{"formula": "antifluorite dilithium sulfide (Li2S)", "sg": "Fm-3m, no. 225", "xc": "DFT (PBEsol)", "lowest zone-center optical phonon frequency (negative if imaginary) [cm^-1]": 335.0, "average linear CTE at 300 K [ppm/°C]": 22.17, "Grüneisen γ(300 K)": 1.222, "Cp (300 K) [J/(mol K)]": 63.96, "entropy at 298.15 K [J/(mol K)]": 59.25, "experiment": "standard entropy = 61 J/(mol K) (298 K)"}
{"formula": "cadmium(II) selenide (CdSe)", "sg": "Cmc2_1, no. 36", "xc": "DFT (PBEsol)", "average linear CTE at 300 K [ppm/°C]": 2.698, "Grüneisen γ(300 K)": 0.299, "Cp (300 K) [J/(mol K)]": 48.16, "entropy at 298.15 K [J/(mol K)]": 86.78, "experiment": "CdSe (P63mc): linear thermal expansion coefficient = 3.8 10⁻⁶/K (300 K), heat capacity = 48.8 J/(mol K) (300 K), standard entropy = 80.3 J/(mol K) (298 K)"}
{"formula": "ZrScNi4Si4", "sg": "Cmmm", "xc": "DFT (PBEsol)", "average linear CTE at 300 K [ppm/°C]": 8.930, "Grüneisen γ(300 K)": 1.678, "Cp (300 K) [J/(mol K)]": 223.6, "entropy at 298.15 K [J/(mol K)]": 242.8}
{"formula": "ordered Hg0.5Mg0.5Se0.5Te0.5", "sg": "Pmm2, no. 25", "xc": "DFT (PBEsol)", "lowest zone-center optical phonon frequency (negative if imaginary) [cm^-1]": 27.52, "average linear CTE at 300 K [ppm/°C]": 3.126, "Grüneisen γ(300 K)": 0.310, "Cp (300 K) [J/(mol K)]": 47.74, "entropy at 298.15 K [J/(mol K)]": 88.44}